Calculated properties

With HSE06, we obtain for chalcopyrite CdSiAs₂ (space group I4̄2d) (temperature: 300) a phonon thermal conductivity in the direction of highest conductivity at 300 K from HSE06 Boltzmann transport calculations of 8.71 W/m·K, an isotopically pure mean κL at 300 K (HSE06, BTE) of 8.57 W/m·K, a four-phonon scattering rate normalized to the total rate for heat-carrying phonons at 300 K (BTE at the HSE06 level) of 13.0 %, a Λ50 at 300 K (phonon BTE, HSE06) of 270.7 nm, a lattice contribution to the a-axis thermal conductivity at 300 K (HSE06 + BTE) of 8.71 W/m·K and a lattice thermal conductivity κb at 300 K from HSE06 BTE calculations of 8.71 W/m·K.
Calculations on rhombohedral ZnAlPS (space group R3m) with HSE06 yield a phonon thermal conductivity in the direction of highest conductivity at 300 K from HSE06 Boltzmann transport calculations of 23.29 W/m·K.